{"compound": "alpha-NaVO3", "space_group": "C2/c", "system": "holes", "method": "r2SCAN+SOC", "remark": "The holes are so heavy that they may hop rather than move in bands, which the calculation assumes", "peak relaxation-time-normalized power factor at 300 K [×10¹⁰ W/(m K² s)]": 11, "peak relaxation-time-normalized power factor at 600 K [×10¹⁰ W/(m K² s)]": 14, "peak relaxation-time-normalized power factor at 900 K [×10¹⁰ W/(m K² s)]": 14}
{"compound": "Sc-Pt-Ni-Al compound Sc4PtNi2Al", "space_group": "R-3m, rhombohedral", "system": "-0.5% equibiaxial strain in (0001)", "method": "DFT (PBEsol)", "average volume per atom [Å3/atom]": 16.7}
{"compound": "MgCr2O2(PO4)2", "space_group": "Fddd, orthorhombic", "method": "r2SCAN+U", "saturation magnetisation μ_0M_s [T]": 0.30, "degree of spin polarisation at the Fermi energy [%]": 100}
{"compound": "LaSbS", "space_group": "P4/nmm, tetragonal", "method": "r2SCAN+rVV10", "11 component of the elastic stiffness tensor in Voigt notation [GPa]": 145, "12 component of the elastic stiffness tensor in Voigt notation [GPa]": 61.0, "13 component of the elastic stiffness tensor in Voigt notation [GPa]": 28.3, "33 component of the elastic stiffness tensor in Voigt notation [GPa]": 141, "44 component of the elastic stiffness tensor in Voigt notation [GPa]": 31.0, "66 component of the elastic stiffness tensor in Voigt notation [GPa]": 72.9}
{"compound": "Pd-Ag-Zn compound Pd2AgZn5", "space_group": "I4/mmm, tetragonal", "method": "r2SCAN meta-GGA", "Pd 4d orbital occupancy per atom": 9.6, "centre of gravity of the occupied Pd 4d states with respect to the Fermi energy [eV]": -3.31, "Ag 4d orbital occupancy per atom": 9.9, "centre of gravity of the occupied Ag 4d states with respect to the Fermi energy [eV]": -5.55, "Zn 3d orbital occupancy per atom": 10, "centre of gravity of the occupied Zn 3d states with respect to the Fermi energy [eV]": -7.71}
{"compound": "AgHIBr", "space_group": "R3m, rhombohedral", "method": "r2SCAN+SOC", "valence-band spin splitting [meV]": 0.00, "conduction-electron spin splitting [meV]": 5, "linear spin-splitting coefficient of the conduction band [eV Å]": 0.21}
{"compound": "Ti-Mn-Ga compound Ti3Mn2Ga6", "space_group": "Pmmn, orthorhombic", "method": "r2SCAN meta-GGA", "⟨V_Bader⟩(Ti) [Å3]": 11.2, "⟨V_Bader⟩(Mn) [Å3]": 13.4, "⟨V_Bader⟩(Ga) [Å3]": 17.9}
{"compound": "MgZn2MnS4", "space_group": "I-42m", "method": "r2SCAN meta-GGA", "electric field gradient (EFG) Vzz at magnesium nuclei [×10²¹ V/m²]": -0.34, "ηQ(Mg)": 0.00, "Mg quadrupolar coupling constant CQ (absolute value) [MHz]": 1.63, "highest zero-field quadrupole resonance frequency of the Mg nuclei [MHz]": 0.488, "electric field gradient (EFG) Vzz at zinc nuclei [×10²¹ V/m²]": 0.70, "ηQ(Zn)": 0.01}
{"compound": "gadolinium nitride GdN", "space_group": "Fm-3m, cubic", "method": "DFT (PBE)", "unit-cell edge length a [Å]": 4.984, "expt.": "a = 4.986 Å (298 K)"}
{"compound": "V2CoIrSi2", "space_group": "P-4m2", "method": "HSE06 hybrid DFT", "unit-cell edge length a [Å]": 3.892, "lattice constant c [Å]": 11.16, "density [g/cm^3]": 8.040, "average nearest-neighbor distance [Å]": 2.375, "smallest first-neighbour distance of cobalt [Å]": 2.336, "longest Co bond length in the first coordination shell [Å]": 2.356}
{"compound": "Hf-Nb-Ru compound Hf5NbRu4", "space_group": "P4/mmm, tetragonal", "method": "r2SCAN meta-GGA", "worst-axis resistivity scaling figure of merit ρ0 × λ [×10⁻¹⁶ Ω m²]": 33.6}
{"compound": "Sr-Mg-Au-Sn compound SrMg2Au2Sn2", "space_group": "R-3m, rhombohedral", "method": "r2SCAN meta-GGA", "E_form [eV atom⁻¹]": -0.56}